Computed values

compound	symmetry	method	remark	bulk modulus divided by modulus of rigidity	longitudinal sound velocity vL [km/s]	shear wave velocity [km/s]	vm [km/s]	TD [K]	minimum lattice contribution to the thermal conductivity [W/(m·K)]	experimental value
La₃Au₂In₄	C2/m, #12	r2SCAN	metallic, and in good metals electrons carry most of the heat	1.89	3.60	2.00	2.23	222	0.47	-
CdSnP₂ chalcopyrite	-	r²SCAN+rVV10	-	2.17	4.75	2.54	2.84	288	0.64	Debye temperature 264 K (chalcopyrite)
Ho₃Ir₃Ga₈	Immm, #71	r2SCAN	metallic, and in good metals electrons carry most of the heat	1.86	4.21	2.36	2.62	300	0.73	-
BaMg₂ZnIn	I4mm, #107	r2SCAN	metallic, and in good metals electrons carry most of the heat	1.88	3.74	2.09	2.32	228	0.48	-